compound	symmetry	method	result
LaRh6In5	Cmmm, no. 65	r2SCAN	ρ × λ (worst axis) 30.6 ×10⁻¹⁶ Ω m²
Sc5SiS5	C2/m, no. 12	r2SCAN	ρ × λ (worst axis) 39.2 ×10⁻¹⁶ Ω m²
LuAu2	I4/mmm	r2SCAN	ρ × λ (worst axis) 16.3 ×10⁻¹⁶ Ω m²
IrPd4Al5	P4/mmm, no. 123	r2SCAN	ρ × λ (worst axis) 13.2 ×10⁻¹⁶ Ω m²
CuAgAu	C2/m	r2SCAN	ρ × λ (worst axis) 11.9 ×10⁻¹⁶ Ω m²
GaSnS2	I4/mcm, no. 140	r2SCAN	ρ × λ (worst axis) 45.5 ×10⁻¹⁶ Ω m²
La2Pt3Ga4Al	P-4m2, no. 115	r2SCAN	ρ × λ (worst axis) 35.3 ×10⁻¹⁶ Ω m²
BaPd2Si	Pnma, no. 62	r2SCAN	ρ × λ (worst axis) 86.2 ×10⁻¹⁶ Ω m²
NiRh4ZnGa2	P4/mmm, no. 123	r2SCAN	ρ × λ (worst axis) 20.1 ×10⁻¹⁶ Ω m²; current spin polarization 45 %
Cu2NiInS4	I-42m	r2SCAN	ρ × λ (worst axis) 99.7 ×10⁻¹⁶ Ω m²
PdZn2Al6	Immm, no. 71	r2SCAN	ρ × λ (worst axis) 17.4 ×10⁻¹⁶ Ω m²
Ba2MgPt2Sn3	Cm, no. 8	r2SCAN	ρ × λ (worst axis) 56.5 ×10⁻¹⁶ Ω m²
La3RhPt8	R-3m, no. 166	r2SCAN	ρ × λ (worst axis) 30.3 ×10⁻¹⁶ Ω m²
Ca2Pt6SiB	R-3m, no. 166	r2SCAN	ρ × λ (worst axis) 26.6 ×10⁻¹⁶ Ω m²
AgBi2SnS5	Cmc2_1, no. 36	r2SCAN+rVV10	ρ × λ (worst axis) 167 ×10⁻¹⁶ Ω m²
La3P2Se	Immm	r2SCAN+rVV10	ρ × λ (worst axis) 28.8 ×10⁻¹⁶ Ω m²